At the WC level, hexagonal La-Fe-Sn compound LaFe3Sn2 (P6/mmm, No. 191) (remark: another spin order may be lower) shows a magnetic moment of 6.25 μB/formula unit. According to r2SCAN+rVV10, orthorhombic cesium gallium bismuth antimonide (CsGaBi2Sb2) (Pnma, No. 62) has a magnetic moment of 0.00 μB/formula unit. According to DFT (r2SCAN), monoclinic Gd3Si2S8At (C2/c, No. 15) has a magnetic moment of 0.00 μB/formula unit. At the DFT (r2SCAN) level, trigonal zinc ruthenium oxide (ZnRu2O6) (P321, No. 150) shows a magnetic moment of 0.01 μB/formula unit.